MACE-MPA-0 (machine-learned potential) gives Ag3SbS2Te2 (space group No. 5) a volume of the unit cell (16 atoms) of 466.2 Å³.

HSE gives magnesium aluminum nitride (Mg3Al2N4) (space group No. 194) a cell volume V of 204.8 Å³, a number of atoms in the cell of 18 and a volume per atom of 11.38 Å³.

r²SCAN predicts that Li5CoN2 (space group Pmmm) has a unit cell volume (8 atoms) of 84.72 Å³.

HSE gives copper iron selenide (CuFeSe2) (space group No. 111) a cell volume (8 atoms) of 183.1 Å³.

rev-vdW-DF2 gives alpha-Ta a volume of the unit cell (2 atoms) of 35.97 Å³ and a volume per atom of 17.98 Å³.

PBE+U predicts that TiNF (space group No. 216) has a conventional cell volume (12 atoms) of 122.0 Å³.

HSE06+D3 predicts that tungsten boride (W5B21) (space group No. 176) has a cell volume V (Z = 2) of 428.0 Å³.

r2SCAN+U gives RbCrV2O7 (space group P2/c) a conventional cell volume of 275.9 Å³ and a number of atoms in the cell of 22.

r2SCAN+rVV10 predicts that AuSeO4 (space group No. 2) has a unit cell volume (12 atoms) of 183.2 Å³ and a volume per atom of 15.27 Å³.

GGA-PBEsol predicts that intermetallic CoNiAgCu (space group No. 25) has a unit cell volume of 49.19 Å³ and a number of formula units Z of 1.

r²SCAN gives rubidium cesium palladium carbide (RbCsPdC2) (space group No. 156) a unit-cell volume (5 atoms) of 140.8 Å³.

r²SCAN predicts that vanadium molybdenum oxide (V3MoO6) (space group No. 146) has a unit cell volume (hexagonal axes, Z = 3) of 309.0 Å³ and a volume per atom of 10.30 Å³.